KBi2NbO6 in C2/m; SevenNet-0 (machine-learned potential); unit cell volume 656.3 Å³; number of atoms in the cell 40; volume per atom 16.41 Å³
Ge4SSe2Te in P4mm; DFT (PBEsol); unit cell volume 179.1 Å³; number of formula units Z 1; volume per atom 22.39 Å³